Calculations on Ta₅NbRh₂ in P4̄m2, #115 with r2SCAN meta-GGA yield an energy above hull of 0.0 meV/atom, a cohesive energy of 7.49 eV/atom, a states at Fermi level of 0.40 per eV per atom, an unenhanced Sommerfeld coefficient of 7.52 mJ/(mol K²), a density of 14.71 g/cm³ and a formation energy with spin-orbit coupling of -0.360 eV/atom.

With r2SCAN meta-GGA, we obtain for DyNi4Si in Cmmm an energy above hull of 0.0 meV/atom, a states at Fermi level of 0.58 per eV per atom, an unenhanced Sommerfeld coefficient of 8.28 mJ/(mol K²) and a density of 8.91 g/cm³.